V(100)–ML SnS2 interface by r2SCAN+rVV10 with HSE06 band edges (remark: the sheet didn't stay whole; this method failed a lab check: a barrier's change between two contacts, against spectra) => n-type barrier height 0.772 eV, p-type barrier height 1.69 eV
cubic Al(111) contact to cubic Na2Te(111) by r2SCAN+rVV10 with HSE06 band edges (remark: this method failed a lab check: a barrier's change between two metals on one substrate) => n-type barrier height 1.28 eV, p-type barrier height 1.44 eV
hexagonal Zr(10-10) contact to cubic In2O3(100) by r2SCAN+rVV10 with HSE06 band edges (remark: this method failed a lab check: a barrier's change between two metals on one substrate) => n-type barrier height -0.677 eV, p-type barrier height 3.28 eV
zinc blende-structured BP(110) covered by Cu(001) by r2SCAN+rVV10 with HSE06 band edges => n-type barrier height 1.31 eV
cubic Mo(100) contact to orthorhombic SrIn2O4(001) by r2SCAN+rVV10 with HSE06 band edges (remark: this method failed a lab check: a barrier's change between two metals on one substrate) => n-type barrier height 0.03 eV, p-type barrier height 3.46 eV
Nb3Sn/CdS(000-1) metal-semiconductor junction by r2SCAN with HSE06 band edges (remark: this method failed its lab check) => n-type barrier height 0.98 eV, p-type barrier height 1.18 eV
Pd2B on β-Ga2O3(001) by r2SCAN with HSE06 band edges (remark: this method failed its lab check) => n-type barrier height 0.51 eV, p-type barrier height 3.68 eV
ZrC on InGaP2(001) by r2SCAN with HSE06 band edges (remark: this method failed a lab check: a barrier's change between two contacts on one III–V crystal; this method failed a lab check: a barrier's change between two nitrides or other such compounds on Si or Ge) => n-type barrier height 0.44 eV, p-type barrier height 1.30 eV
cubic VN(100) contact to cubic NaBr(100) by r2SCAN+rVV10 with HSE06 band edges (remark: this method failed a lab check: a barrier's change between two metals on one substrate) => n-type barrier height 1.57 eV, p-type barrier height 3.77 eV
Sn4As3/4H-SiC(000-1) metal-semiconductor junction by r2SCAN with HSE06 band edges (remark: this method failed its lab check) => n-type barrier height 1.93 eV, p-type barrier height 1.21 eV
orthorhombic NiB(010) contact to cubic MgO(100) by r2SCAN+rVV10 with HSE06 band edges (remark: this method failed a lab check: a barrier's change between two metals on one substrate) => n-type barrier height 3.19 eV, p-type barrier height 3.51 eV
cubic BaMoO3(110) contact to hexagonal InGaO3(11-20) by r2SCAN+rVV10 with HSE06 band edges (remark: this method failed a lab check: a barrier's change between two metals on one substrate) => n-type barrier height -0.179 eV, p-type barrier height 3.48 eV
hexagonal C(0001) contact to trigonal HfSe2(0001) by r2SCAN+rVV10 with HSE06 band edges (remark: this method failed a lab check: a barrier's change between two metals on one substrate) => n-type barrier height 0.24 eV, p-type barrier height 0.76 eV
Nb3Sb on α-Ga2O3(11-20) by r2SCAN with HSE06 band edges (remark: this method failed its lab check) => n-type barrier height 0.43 eV, p-type barrier height 4.19 eV
TiSe2–ML α-In2Se3 (tetrahedral In down) interface by r2SCAN+rVV10 with HSE06 band edges (remark: this method failed a lab check: a barrier's change between two contacts, against spectra) => n-type barrier height 1.28 eV, p-type barrier height 0.255 eV
cubic TaIr3(100) contact to rhombohedral RbNdS2(10-14) by r2SCAN+rVV10 with HSE06 band edges (remark: this method failed a lab check: a barrier's change between two metals on one substrate; 4f levels left out) => n-type barrier height 0.386 eV, p-type barrier height 2.69 eV
rock salt-structured LiF(001) covered by Na(110) by r2SCAN+rVV10 with HSE06 band edges => n-type barrier height 4.55 eV
tetragonal CrO2(110) contact to cubic BP(110) by r2SCAN+rVV10 with HSE06 band edges (remark: this method failed a lab check: a barrier's change between two metals on one substrate) => n-type barrier height 1.10 eV, p-type barrier height 0.85 eV
cubic Cu(110) contact to trigonal SrZn2P2(0001) by r2SCAN+rVV10 with HSE06 band edges (remark: this method failed a lab check: a barrier's change between two metals on one substrate) => n-type barrier height 0.65 eV, p-type barrier height 0.80 eV
YGa2/CdS(000-1) metal-semiconductor junction by r2SCAN with HSE06 band edges (remark: this method failed its lab check) => n-type barrier height -0.24 eV, p-type barrier height 2.40 eV
interstitial H at the Mo(110)/4H-SiC(0001) interface, 1.22 x 10^14 cm^-2 by HSE06 (remark: the cell has a built-in field; a lone dopant may differ; an idealized interface; the same calculation in r2SCAN failed its lab check on Si and Ge) => n-type Schottky barrier height 1.96 eV, ΦBp 1.18 eV
Pt on GaP(001) by r2SCAN with HSE06 band edges (remark: this method failed a lab check: a barrier's change between two contacts on one III–V crystal; this method failed a lab check: a barrier's change between two nitrides or other such compounds on Si or Ge) => n-type barrier height 1.29 eV, p-type barrier height 0.94 eV; vs lab value: Pt on GaP: Schottky barrier for electrons 1.52 eV (capacitance), Schottky barrier for holes 0.84 eV ((110) face, laterally homogeneous, image-force corrected, I/V)
α-FeSi2/CdSe(0001) metal-semiconductor junction by r2SCAN with HSE06 band edges (remark: this method failed a lab check: a barrier's change between two contacts on one III–V crystal; this method failed a lab check: a barrier's change between two nitrides or other such compounds on Si or Ge) => n-type barrier height -0.28 eV, p-type barrier height 1.70 eV
cubic Pt(100) contact to cubic DyNiSb(100) by r2SCAN+rVV10 with HSE06 band edges (remark: this method failed a lab check: a barrier's change between two metals on one substrate; 4f levels left out) => n-type barrier height 0.244 eV, p-type barrier height 0.188 eV